Calculated properties

r2SCAN+SOC run on LaCuAuGe2 (I-4m2) finished: unit cell volume (10 atoms) = 194.7 Å³
HISS run on Sr7CaN4 (R3m) finished: unit cell volume (hexagonal axes) = 1046 Å³, number of formula units Z = 3, volume per atom = 29.07 Å³
DFT (PBEsol) run on MgNi (P4/mmm) finished: volume of the unit cell = 27.27 Å³, number of atoms in the cell = 2
r2SCAN0 run on ZnAs2 (P21/c) finished: conventional cell volume (Z = 8) = 554.9 Å³
DFT (PBEsol) run on SrMgBi₂ (I4/mmm) finished: unit cell volume = 493.6 Å³, number of formula units Z = 4
DFT (r2SCAN) run on NiAl₂ZrN₄ (R3m) finished: unit cell volume (hexagonal axes) = 258.7 Å³, number of formula units Z = 3
PET-OMAD-S (machine-learned potential) run on antifluorite potassium oxide finished: unit cell volume = 253.9 Å³, number of atoms in the cell = 12
DFT (PBEsol) run on HfN (hafnium nitride) (P6₃/mmc) finished: unit cell volume (Z = 2) = 45.67 Å³
r2SCANh run on wallisite TlPbCuAs₂S₅ finished: cell volume (20 atoms) = 483.4 Å³, volume per atom = 24.17 Å³
DFT (r2SCAN) run on ScSi₃ (Imma) finished: cell volume (Z = 4) = 287.8 Å³
DFT (LDA) run on BaFeF₄ (Cmc2₁) finished: unit cell volume = 337.0 Å³, number of atoms in the cell = 24, volume per atom = 14.04 Å³
SevenNet-0 (machine-learned potential) run on GaInO₃ (R3̄) finished: unit cell volume (hexagonal axes) = 347.9 Å³, number of formula units Z = 6
DFT (PBEsol) run on Sc₃Al₃WO₁₂ (R3) finished: conventional cell volume (hexagonal axes, Z = 3) = 590.6 Å³
PET-OMat-S (machine-learned potential) run on Fe3Pd (P2/m) finished: cell volume = 51.52 Å³, number of formula units Z = 1, volume per atom = 12.88 Å³
PET-OMAD-S (machine-learned potential) run on AgLiZnGeTe4 (I-4) finished: volume of the conventional unit cell = 466.7 Å³, number of formula units Z = 2, volume per atom = 29.17 Å³
TM run on RbInF₂Cl₂ (P4/mmm) finished: unit cell volume (6 atoms) = 145.3 Å³
DFT (r2SCAN) run on tetragonal yttrium phosphate finished: volume of the conventional unit cell (Z = 4) = 287.0 Å³, volume per atom = 11.96 Å³
TM run on CaV2O6 (P-31m) finished: unit cell volume = 106.5 Å³, number of atoms in the cell = 9
r2SCAN+rVV10 run on LiLaSb (P4/nmm) finished: volume of the conventional unit cell (6 atoms) = 155.9 Å³
PET-OMat-S (machine-learned potential) run on ordered Ta₁.₇₅Nb₀.₂₅C (Pm) finished: unit cell volume = 167.8 Å³, number of atoms in the cell = 12
MACE-MPA-0+D3(BJ) (machine-learned potential) run on CuS₂TaO₇ (Cmcm) finished: cell volume V = 602.4 Å³, number of atoms in the cell = 44, volume per atom = 13.69 Å³
PET-OMAD-S (machine-learned potential) run on InGa₂Sb₂Bi (P3m1) finished: cell volume V (Z = 1) = 189.4 Å³
PET-MAD-S 1.6 (machine-learned potential) run on θ-TaN (P-6m2) finished: unit cell volume (Z = 1) = 21.47 Å³
r2SCANh run on PbZn₁₆Ge₈Si₇N₃₂ (P1) finished: cell volume V = 702.1 Å³, number of formula units Z = 1, volume per atom = 10.97 Å³